Simulation summary

formula & symmetry & method & surface energy [J m⁻²] \\
\hline
(1 0 1)-oriented Sc₃Se₄ surface & C2/m & DFT-r2SCAN & 0.51 \\